Simulation summary

## LaNNiSi [P4/nmm, No. 129]
DFT (r2SCAN) results
cell volume V (Z = 2): 121.9 Å³

## AgAlCuPt [Pmmm, No. 47]
rev-vdW-DF2 results
unit cell volume (4 atoms): 58.17 Å³

## Sb3SeZr5 [P6_3/mcm, No. 193]
r2SCAN+rVV10 results
conventional cell volume (Z = 2): 383.9 Å³

## TiMoN2 [P-3m1]
SevenNet-l3i5 (machine-learned potential) results
unit cell volume: 40.52 Å³
number of formula units Z: 1

## BBrN2Sr2 [R-3m, No. 166]
DFT (PBEsol) results
volume of the conventional unit cell (hexagonal axes, Z = 3): 380.3 Å³

## Hf2Pt2SSe7 [P3m1, No. 156]
PBE+D3(BJ) results
unit-cell volume: 266.1 Å³
number of formula units Z: 1

## As2Te3 [C2/m]
PBE+D3(BJ) results
conventional cell volume: 549.0 Å³
number of atoms in the cell: 20
volume per atom: 27.45 Å³

## Ga3O8ScZn2 [R-3m, No. 166]
DFT (r2SCAN) results
cell volume V (hexagonal axes, Z = 3): 449.7 Å³
volume per atom: 10.71 Å³

## OsGe2 [C2/m]
RPBE results
conventional cell volume (Z = 4): 196.0 Å³

## CrHfN2 [Imm2, No. 44]
PET-OMat-S (machine-learned potential) results
unit-cell volume (16 atoms): 168.6 Å³

## GeO6Sr2Zr [Fm-3m, No. 225]
DFT (r2SCAN) results
cell volume (40 atoms): 499.7 Å³

## MgZrGa6 [P4/mmm]
N12 results
volume of the conventional unit cell (8 atoms): 134.6 Å³

## Hf3Zr [P-6m2]
PET-OMat-S (machine-learned potential) results
unit cell volume (4 atoms): 90.59 Å³

## Be4Ga2Ge3N10Si [C2, No. 5]
r2SCANh results
volume of the conventional unit cell (40 atoms): 374.8 Å³

## B8CrMn [P2/m, No. 10]
HSEsol results
unit-cell volume (10 atoms): 70.38 Å³
volume per atom: 7.038 Å³

## Re6SiTa5 [Cmmm, No. 65]
N12 results
unit cell volume: 371.5 Å³
number of formula units Z: 2

## Mn5Co6Ga [Cmmm]
DFT (r2SCAN) results
unit cell volume: 274.3 Å³
number of atoms in the cell: 24

## c-S2Ti
r2SCAN+rVV10 results
cell volume (Z = 16): 926.2 Å³

## Ba2SSeTe2Zr [Immm, No. 71]
MS-PBEl results
volume of the unit cell (Z = 2): 471.5 Å³

## GaSiW [P222, No. 16]
DFT (r2SCAN) results
cell volume (Z = 6): 256.0 Å³

## B2MoNiTa [Imm2, No. 44]
DFT (r2SCAN) results
unit-cell volume (Z = 2): 105.9 Å³
volume per atom: 10.59 Å³

## AgCuAl4 [P4/mmm]
MACE-MPA-0 (machine-learned potential) results
cell volume V: 105.8 Å³
number of formula units Z: 1

## La3NiRu2Sn3 [P-62m, No. 189]
DFT (r2SCAN) results
cell volume: 202.1 Å³
number of formula units Z: 1
volume per atom: 22.45 Å³

## AlBe4Fe [F-43m, No. 216]
DFT (PBEsol) results
volume of the conventional unit cell: 211.2 Å³
number of atoms in the cell: 24
volume per atom: 8.800 Å³

## O8PbRb2Se2 [R-3m, No. 166]
DFT (r2SCAN) results
cell volume (hexagonal axes, 39 atoms): 636.7 Å³
volume per atom: 16.33 Å³

## AgInSiSe4 [I-4]
mBEEF results
unit cell volume: 378.8 Å³
number of formula units Z: 2

## ZnS [P63mc]
DFT (PBEsol) results
volume of the conventional unit cell (28 atoms): 539.0 Å³
volume per atom: 19.25 Å³

## TlAgHg2F8 [Pmmm]
DFT (r2SCAN) results
unit cell volume: 170.5 Å³
number of atoms in the cell: 12

## NbO4Ti [I-4m2, No. 119]
DFT (PBEsol) results
conventional cell volume (12 atoms): 145.6 Å³
volume per atom: 12.13 Å³

## wolframite-type GaO4Ta [P2/c, No. 13]
r2SCAN+rVV10 results
volume of the conventional unit cell (12 atoms): 126.2 Å³
volume per atom: 10.52 Å³

## GeS3Sc2Se [Imm2, No. 44]
PET-OMAD-S (machine-learned potential) results
volume of the unit cell (14 atoms): 288.4 Å³

## H3PdY [P-6m2, No. 187]
DFT (r2SCAN) results
cell volume V (Z = 1): 58.60 Å³